Simulation summary

Calculations on substitutional bismuth on the silicon site (site 3 of 3) in Fe11Si5 [Pm-3m] (20% Bi) with PBEsol yield an average bond length at the dopant site (8 nearest neighbors) of 2.534 angstrom and a ΔV/V (per-atom volumes) of 7.710 %.